DFT results

We ran DFT (r2SCAN) on Li7NbO6 (R3) and found that its B/G ratio is 1.63, its longitudinal wave speed cL is 7.75 km s⁻¹, its transverse elastic wave velocity vt is 4.50 km s⁻¹, its average sound speed v_avg is 5.00 km s⁻¹, its Debye temperature is 711 K and its κph,min is 2.1 W/m·K. We ran DFT (r2SCAN) on AlB2-type gadolinium disilicide (remark: metallic, and in good metals electrons carry most of the heat) and found that its B/G ratio is 2.35, its longitudinal wave speed cL is 4.77 km s⁻¹, its transverse elastic wave velocity vt is 2.48 km s⁻¹, its average sound speed v_avg is 2.78 km s⁻¹, its Debye temperature is 308 K and its κph,min is 0.75 W/m·K. We ran r²SCAN+rVV10 on CsHg2Br5 (P21/m) and found that its B/G ratio is 2.59, its longitudinal wave speed cL is 2.06 km s⁻¹, its transverse elastic wave velocity vt is 1.04 km s⁻¹, its average sound speed v_avg is 1.17 km s⁻¹, its Debye temperature is 108 K and its κph,min is 0.22 W/m·K. We ran DFT (r2SCAN) on M'-type erbium tantalate and found that its B/G ratio is 2.07, its longitudinal wave speed cL is 5.30 km s⁻¹, its transverse elastic wave velocity vt is 2.87 km s⁻¹, its average sound speed v_avg is 3.20 km s⁻¹, its Debye temperature is 417 K and its κph,min is 1.2 W/m·K. When FeIr2 (P-3m1) is calculated with DFT (r2SCAN) (remark: metallic, and in good metals electrons carry most of the heat), the B/G ratio is 2.03, the longitudinal wave speed cL is 5.14 km s⁻¹, the transverse elastic wave velocity vt is 2.80 km s⁻¹, the average sound speed v_avg is 3.12 km s⁻¹, the Debye temperature is 389 K and the κph,min is 1.0 W/m·K. When HoPS (Pnma) is calculated with DFT (r2SCAN), the B/G ratio is 1.52, the longitudinal wave speed cL is 5.11 km s⁻¹, the transverse elastic wave velocity vt is 3.03 km s⁻¹, the average sound speed v_avg is 3.35 km s⁻¹, the Debye temperature is 371 K and the κph,min is 0.86 W/m·K. We ran DFT (r2SCAN) on Ti5AuSb3 (P63/mcm) (remark: metallic, and in good metals electrons carry most of the heat) and found that its B/G ratio is 1.86, its longitudinal wave speed cL is 5.21 km s⁻¹, its transverse elastic wave velocity vt is 2.91 km s⁻¹, its average sound speed v_avg is 3.24 km s⁻¹, its Debye temperature is 366 K and its κph,min is 0.88 W/m·K. When Ba2BiFeS5 (Pnma) is calculated with r²SCAN+rVV10, the B/G ratio is 1.73, the longitudinal wave speed cL is 3.61 km s⁻¹, the transverse elastic wave velocity vt is 2.06 km s⁻¹, the average sound speed v_avg is 2.29 km s⁻¹, the Debye temperature is 229 K and the κph,min is 0.49 W/m·K. When YRh6As4 (P-6m2) is calculated with DFT (r2SCAN) (remark: metallic, and in good metals electrons carry most of the heat), the B/G ratio is 3.24, the longitudinal wave speed cL is 5.29 km s⁻¹, the transverse elastic wave velocity vt is 2.48 km s⁻¹, the average sound speed v_avg is 2.79 km s⁻¹, the Debye temperature is 332 K and the κph,min is 0.92 W/m·K. When terbium indate (P63cm) is calculated with DFT (r2SCAN), the B/G ratio is 2.49, the longitudinal wave speed cL is 5.71 km s⁻¹, the transverse elastic wave velocity vt is 2.92 km s⁻¹, the average sound speed v_avg is 3.27 km s⁻¹, the Debye temperature is 403 K and the κph,min is 1.1 W/m·K. When Ba3As2S8 (R-3m) is calculated with r²SCAN+rVV10, the B/G ratio is 2.13, the longitudinal wave speed cL is 4.20 km s⁻¹, the transverse elastic wave velocity vt is 2.26 km s⁻¹, the average sound speed v_avg is 2.52 km s⁻¹, the Debye temperature is 252 K and the κph,min is 0.55 W/m·K. When Ti2MnIr (P4/mmm) is calculated with DFT (r2SCAN) (remark: metallic, and in good metals electrons carry most of the heat), the B/G ratio is 1.89, the longitudinal wave speed cL is 6.14 km s⁻¹, the transverse elastic wave velocity vt is 3.42 km s⁻¹, the average sound speed v_avg is 3.81 km s⁻¹, the Debye temperature is 471 K and the κph,min is 1.2 W/m·K. When Ag6NiF8 (R-3) is calculated with r²SCAN+U, the B/G ratio is 4.91, the longitudinal wave speed cL is 3.78 km s⁻¹, the transverse elastic wave velocity vt is 1.51 km s⁻¹, the average sound speed v_avg is 1.71 km s⁻¹, the Debye temperature is 214 K and the κph,min is 0.67 W/m·K. When V6MnRh (Amm2) is calculated with DFT (r2SCAN) (remark: metallic, and in good metals electrons carry most of the heat), the B/G ratio is 1.98, the longitudinal wave speed cL is 5.93 km s⁻¹, the transverse elastic wave velocity vt is 3.26 km s⁻¹, the average sound speed v_avg is 3.63 km s⁻¹, the Debye temperature is 461 K and the κph,min is 1.3 W/m·K. We ran r²SCAN+rVV10 on Ba2SiSe2S2 (P21/m) and found that its B/G ratio is 1.99, its longitudinal wave speed cL is 3.47 km s⁻¹, its transverse elastic wave velocity vt is 1.90 km s⁻¹, its average sound speed v_avg is 2.12 km s⁻¹, its Debye temperature is 208 K and its κph,min is 0.44 W/m·K. When Ba2Rh5Si4 (Fmmm) is calculated with DFT (r2SCAN) (remark: metallic, and in good metals electrons carry most of the heat), the B/G ratio is 2.42, the longitudinal wave speed cL is 5.01 km s⁻¹, the transverse elastic wave velocity vt is 2.59 km s⁻¹, the average sound speed v_avg is 2.89 km s⁻¹, the Debye temperature is 324 K and the κph,min is 0.80 W/m·K. When SbS2 (C2/m) is calculated with r²SCAN+rVV10, the B/G ratio is 1.92, the longitudinal wave speed cL is 3.54 km s⁻¹, the transverse elastic wave velocity vt is 1.96 km s⁻¹, the average sound speed v_avg is 2.19 km s⁻¹, the Debye temperature is 226 K and the κph,min is 0.50 W/m·K. When RhPtZn2 (P4/mmm) is calculated with DFT (r2SCAN) (remark: metallic, and in good metals electrons carry most of the heat), the B/G ratio is 2.62, the longitudinal wave speed cL is 4.78 km s⁻¹, the transverse elastic wave velocity vt is 2.40 km s⁻¹, the average sound speed v_avg is 2.70 km s⁻¹, the Debye temperature is 336 K and the κph,min is 0.93 W/m·K. We ran DFT (r2SCAN) on Sc2Mg2Ni (I4/mmm) (remark: metallic, and in good metals electrons carry most of the heat) and found that its B/G ratio is 1.84, its longitudinal wave speed cL is 5.63 km s⁻¹, its transverse elastic wave velocity vt is 3.16 km s⁻¹, its average sound speed v_avg is 3.52 km s⁻¹, its Debye temperature is 385 K and its κph,min is 0.90 W/m·K. We ran r²SCAN+rVV10 on SnBr2 (Pnma) and found that its B/G ratio is 2.04, its longitudinal wave speed cL is 2.32 km s⁻¹, its transverse elastic wave velocity vt is 1.26 km s⁻¹, its average sound speed v_avg is 1.41 km s⁻¹, its Debye temperature is 133 K and its κph,min is 0.27 W/m·K. We ran r²SCAN+rVV10 on C13H7CdNO5 (P-1) and found that its B/G ratio is 2.48, its longitudinal wave speed cL is 4.16 km s⁻¹, its transverse elastic wave velocity vt is 2.13 km s⁻¹, its average sound speed v_avg is 2.39 km s⁻¹, its Debye temperature is 331 K and its κph,min is 1.0 W/m·K. We ran DFT (r2SCAN) on MgCoIn (Pmmm) (remark: metallic, and in good metals electrons carry most of the heat) and found that its B/G ratio is 1.54, its longitudinal wave speed cL is 4.85 km s⁻¹, its transverse elastic wave velocity vt is 2.86 km s⁻¹, its average sound speed v_avg is 3.17 km s⁻¹, its Debye temperature is 352 K and its κph,min is 0.82 W/m·K. We ran DFT (r2SCAN) on Ca2PdPt3Al4 (P-4m2) (remark: metallic, and in good metals electrons carry most of the heat) and found that its B/G ratio is 5.15, its longitudinal wave speed cL is 4.21 km s⁻¹, its transverse elastic wave velocity vt is 1.65 km s⁻¹, its average sound speed v_avg is 1.87 km s⁻¹, its Debye temperature is 210 K and its κph,min is 0.59 W/m·K. We ran r²SCAN+rVV10 on C5H4BrCl2CuN (C2/c) and found that its B/G ratio is 3.73, its longitudinal wave speed cL is 2.82 km s⁻¹, its transverse elastic wave velocity vt is 1.25 km s⁻¹, its average sound speed v_avg is 1.41 km s⁻¹, its Debye temperature is 172 K and its κph,min is 0.49 W/m·K.